[DFT (r2SCAN)] Sc6MoSb2 (space group P-62m): magnetic moment = 0.00 μB/atom
[r2SCAN+U] K2CeAcO4 (space group P2/m): magnetic moment = 0.00 μB/atom
[DFT (r2SCAN)] MnCu5Zn6 (space group Immm): magnetic moment = 0.33 μB/atom
[DFT (r2SCAN)] Ta8Ni3Al13 (space group R-3m): magnetic moment = 0.00 μB/atom